Calculations on Sn2Ga4TeS (space group No. 82) with PBEsol yield an E_f of -0.16 eV per atom.

With r2SCAN+U, we obtain for VPbLiCl6 (space group No. 149) a band center ε_3p − E_VBM of occupied Cl states of -2.25 eV.

Calculations on Sr2NiPdAl4 (space group Amm2) with r2SCAN (remark: metallic, and in good metals electrons carry most of the heat) yield a B/G ratio of 1.54, a longitudinal wave velocity of 5.04 km s⁻¹, a transverse sound velocity of 2.97 km s⁻¹, a mean acoustic wave velocity of 3.29 km s⁻¹, a characteristic Debye temperature Θ of 352 K and a minimum lattice thermal conductivity of 0.79 W m⁻¹ K⁻¹.

With r2SCAN+rVV10, we obtain for Pn-3m SiC2N4(100) on R3m InSe(0001) an ideal work of separation (W_sep) of 0.0565 J/m^2, a smallest cross-interface atomic separation of 2.55 Å and an interface dipole of 1.55 eV.